Calculated properties

## orthorhombic RbLi₂(NH₂)₃ (space group Cmcm, #63), holes
HSE06 + SOC results
thermoelectric power at 900 K and a carrier density of 1e+18 cm⁻³: 754 uV/K
thermoelectric power at 900 K and a carrier density of 1e+19 cm⁻³: 556 uV/K
thermoelectric power at 900 K and a carrier density of 1e+20 cm⁻³: 358 uV/K
thermoelectric power at 900 K and a carrier density of 1e+21 cm⁻³: 162 uV/K

## TiNiGe (space group Pnma), free holes
HSE06 + SOC results
thermoelectric power at 900 K and a carrier density of 1e+18 cm⁻³: -22 uV/K
thermoelectric power at 900 K and a carrier density of 1e+19 cm⁻³: -21 uV/K
thermoelectric power at 900 K and a carrier density of 1e+20 cm⁻³: -13 uV/K
thermoelectric power at 900 K and a carrier density of 1e+21 cm⁻³: 50 uV/K